First-principles data

| Crystal | Symmetry | Case | Method | Remark | Result |
|---|---|---|---|---|---|
| P42/mnm SnO2(100) on I4mm BaSrTi2O6(100) [perovskite (110)] | - | - | r2SCAN+rVV10 with HSE06 band edges | - | VBO (SnO2 − BaSrTi2O6) -0.532 eV; CBO (SnO2 − BaSrTi2O6) -0.985 eV |
| Na3MoCl6 | P-31c | - | r2SCAN+U+rVV10 | - | ΘCW -0.26 K |
| AlSCl | P3m1 | +0.5% strain applied along the [1-100] axis | DFT-LDA | - | frequency of the lowest Γ-point optical mode (negative values denote imaginary frequencies) 69.09 cm^-1 |
| Sr2V3O8 | C2/m | - | PBEsol+DMFT | - | maximum long-time d-shell magnetic moment in the paramagnetic phase 1.004 μB; max. instantaneous d moment 1.563 μB |
| HfPtSi | F-43m | at 2.5 GPa | RS-DDH | - | theoretical smallest direct gap 2.526 eV |
| WS2 | P63/mmc | Be migration by the interstitial mechanism, bulk 2H, charge +2 | r²SCAN | - | migration barrier in the (0 0 1) plane 0.71 eV |
| LaMo2Si2C | P4/mmm | - | HSE | - | N(E) within ~0.4 eV of EF 0.344 states/eV per atom |
| Tm12SbTe20 | P2/m | - | r2SCAN+rVV10 | 4f moments left out | magnetization M 0.00 Bohr magnetons per atom |
| β-MnNi | - | - | r²SCAN | - | shear modulus of elasticity 70 GPa; elastic modulus (E) 183 GPa |
| Cs2NaAsBr6 | Fm-3m | fixed Cs2NaInBr6 cell | MS-B86bl | - | theoretical energy band gap 2.76 eV |
| L21 Ni2NbGa | - | - | r²SCAN | - | pressure derivative of the highest mode frequency 2.1 cm-1/GPa; γi of the highest-frequency mode 2.08; minimum of −∂ln ωi/∂ln V over modes with ωi ≥ 50 cm-1 2.08; volumetric elastic modulus 202 GPa |
| NiSi on Si(110), with segregated Sr | - | - | r2SCAN with HSE06 band edges | this method failed its lab check | φBn 0.38 eV; φBp 0.74 eV |
| Sr3Ga2P4 | C2/c | - | r²SCAN | - | mean vibrational wavenumber of the Sr sublattice 109 cm^-1; mean vibrational wavenumber of the Ga sublattice 162 cm^-1; mean vibrational wavenumber of the P sublattice 246 cm^-1 |
| Ba2Ga | Pnma | - | r²SCAN | - | maximum local spin magnetic moment μ_spin within a sphere 0.19 μB |
| Tm2Cu2In | P4/mbm | (2 0 1) slab, top layer Cu, then Tm | r²SCAN | - | scalar surface stress ½ Tr f (positive if tensile) 0.8 N/m |
| Nb4GePN2 | P-6m2 | - | PET-OMat-S (machine-learned potential) | - | frequency of the lowest Γ-point optical mode (negative values denote imaginary frequencies) 94.35 cm^-1 |